Calculated properties

## YCoS₃ (Pnma)
r²SCAN shifted to the HSE06 gap results
a-axis refractive index at 589 nm: 3.69
refractive index at 589 nm for light polarized along b: 3.84
c-axis refractive index at 589 nm: 3.66

## Ag2Cr2VS6 (C2/m)
r²SCAN shifted to the HSE06 gap results
index of refraction at 589 nm along a principal axis tilted 17° from a: 2.97
n (λ = 589 nm, E at 14° to c): 3.16
refractive index at 589 nm for light polarized along b: 3.17

## C₁₀H₂₀F₂N₂O₂Si₂ (P2₁/c)
r²SCAN+rVV10 shifted to the HSE06 gap results
refractive index at 589 nm for light polarized along b: 1.56
n (λ = 589 nm, E at 11° to c): 1.59
index of refraction at 589 nm along a principal axis tilted 13° from a: 1.66

## Mg₄FeO₅ (P1̄)
r²SCAN+U shifted to the HSE06 gap results
n(589 nm) nearly ⊥ ab: 1.81
index of refraction at 589 nm along a principal axis tilted 42° from a: 1.82
589 nm refractive index along an indicatrix axis inclined at 43° to b: 1.84